Computed values

| Compound | Space group | Case | Theory | Remark | Result |
|---|---|---|---|---|---|
| SnSi5C6 | P3m1 | -1.6% biaxial strain in the (0001) plane | GFN1-xTB (tight binding) | - | E_strained − E_unstrained 9.475 meV per atom; average in-plane stress (σ_xx + σ_yy)/2 (tensile > 0) -8.383 GPa |
| MgCdHg2Se4 | I-42m | -1.6% uniaxial strain along [100] | r2SCAN | without LO-TO splitting | highest Γ-point phonon frequency 276 cm-1 |
| ScNi4Rh | F-43m, #216 | - | r2SCAN | - | imaginary part of the interband dielectric function at 3 eV 14; imaginary part of the interband dielectric function at 5 eV 7.6 |
| chalcopyrite CuAlS2 | I-42d | - | revPBE+D3 | - | formation energy from the elements -0.79 eV per atom |
| CsRbAg2I4 | I222, #23 | - | r²SCAN+rVV10 | - | average volume per atom 41.7 Å^3/atom |
| TiBi2 | Fddd, #70 | (100) facet, thickness t = 5.7 Å | r²SCAN+SOC | - | density of states N(E) averaged over approximately E_F ± 0.2 eV 0.583 states/eV per atom |
| GaAs/Hg0.125Zn0.125Mg0.75S on GaAs(110) | - | - | HSE06+SOC | - | valence-band edge of GaAs above that of Hg0.125Zn0.125Mg0.75S 2.008 eV; calculated band gap E_g of GaAs 1.304 eV; calculated band gap E_g of Hg0.125Zn0.125Mg0.75S 3.322 eV |
| Y6CN2 | C2/m | - | r²SCAN+rVV10 | - | plasma frequency 1.91 eV; root mean square (RMS) electron velocity on the Fermi surface 2.50 ×10⁵ m/s; ρ_0 × λ 35.3 ×10⁻¹⁶ Ω m²; ω_p,min 1.32 eV; maximum Drude plasma frequency 2.22 eV; resistivity–mean free path product along the best axis 26.9 ×10⁻¹⁶ Ω m² |
| Hf5Ga2C3 | R-3m, #166 | (0001) facet, sites: 1 | RPA, on RPBE's structures | - | adsorption energy ΔE_ads of H at the random-phase approximation (RPA) level -1.35 eV |
| Ti4Ta2C3Sb3 | C2/c | - | r2SCAN | - | Fermi-level density of states 0.50 per eV per atom |
| MgPtGa4 | Cmcm | - | r2SCAN | - | Pt-5d N(E_F) per eV per Pt atom 0.14; Ga-4s N(E_F) per eV per Ga atom 0.059; Ga-4p N(E_F) per eV per Ga atom 0.25 |
| CsFeF4 | Pbcm, #57 | Rb_Cs defect, 1 out of 4 | HSE06 | not the ground state; doubtful: it includes the strain energy of another functional's geometry | substitution energy E_sub 0.08 eV |
| La4CuGaAs2F2 | P63/mmc, #194 | - | r2SCAN | - | surface energy γ of the lowest-energy face in its most stable termination 0.58 J/m²; electron work function for the energetically most favorable surface orientation and termination 1.63 eV |
| α-Ta (111)/tetragonal BaMoO4 (001) | - | - | r²SCAN+rVV10 | - | minimum distance across the interface d_min 1.91 angstrom; interfacial dipole energy 0.75 eV |
| Cd2BeO3 | Pmc21, #26 | - | r2SCAN | - | formation energy from the elements -1.78 eV per atom |
| Zn2Sn3O8 | C2/m, #12 | - | r2SCAN | - | hole effective mass at 33 degrees from the direction perpendicular to the ab plane 1.2 m_e; b-axis hole effective mass 5.6 m_e |
| CuMnTiS4 | Imma, #74 | - | r2SCAN | - | logarithmic volume derivative of the magnetic moment 0.57; bulk modulus 87.6 GPa |
| Pd2NCl | P-6m2 | on the lattice of Cu2NCl | PBEsol | - | density of states N(E) averaged over approximately E_F ± 0.4 eV 0.794 states/eV per atom |
| AcAlO3 | Pm-3m, #221 | (110) facet | r2SCAN | - | surface energy γ 1.67 J/m² |
| BaLaAlO4 | P21/m, #11 | - | HSE06 | - | calculated E_g (direct) 5.52 eV; calculated E_g^SOC 5.46 eV |
| GaS | R-3m, #166 | strained +0.75% in shear between [11-20] and [0001] | LDA | - | E_strained − E_unstrained 0.047 meV per atom; τ 0.095 GPa |
| Rb2HPO3 | Pnma, #62 | - | r²SCAN shifted to the HSE06 gap | - | static index of refraction (electronic only) 1.55; electronic contribution to the dielectric constant 2.40; n at 589 nm 1.56; Δn(λ → ∞) 0.008; birefringence at 589 nm 0.010; V-number 63 |
| TlCaGeBr5 | C2/c | - | r²SCAN+rVV10 | - | avg. Bader vol. (Tl) 32.9 Å3; avg. Bader vol. (Ca) 14.0 Å3; avg. Bader vol. (Ge) 20.2 Å3; avg. Bader vol. (Br) 39.0 Å3 |
| Ti2Ru4Ga3 | P-3m1 | - | r2SCAN | - | Ti-3d N(E_F) per eV per Ti atom 0.18; Ru-4d N(E_F) per eV per Ru atom 0.33; Ga-4s N(E_F) per eV per Ga atom 0.038; Ga-4p N(E_F) per eV per Ga atom 0.093 |
| Pu4SeS3 | Pm-3m, #221 | - | HSE06 | - | magnetic moment 2.86 μ_B/atom |
| Sr3Pt4Ga7 | C2/m, #12 | - | r2SCAN | - | Fermi-level density of states 0.34 per eV per atom |
| AlCrS3 | Pnma, #62 | - | HSE06 | - | calculated E_g (direct) 3.07 eV |
| TaVB4 | P6/mmm | on the lattice of ScVB4 | HSE06 | - | calculated band-gap energy 0.00 eV |
| La5Sb4P | I4/mmm, #139 | - | r²SCAN+rVV10 | - | C11 103 GPa; C12 56.7 GPa; C13 17.7 GPa; C33 146 GPa; C44 23.2 GPa; C66 63.6 GPa |
| YAuZn4 | Cmcm | - | r2SCAN | - | Y-4d N(E_F) per eV per Y atom 1.21; Au-5d N(E_F) per eV per Au atom 0.068; Zn-3d N(E_F) per eV per Zn atom 0.009 |
| BaSr4Te5 | I4/mmm, #139 | - | r²SCAN+SOC | - | Seebeck coefficient S (undoped, DOS scattering, 900 K) -396 μV/K |
| Ba7Zr(BO3)6 | R-3, #148 | Va_B defect | r²SCAN with HSE06 band edges | - | full width at half maximum of the emission band at room temperature for electron capture at charge -2 0.63 eV |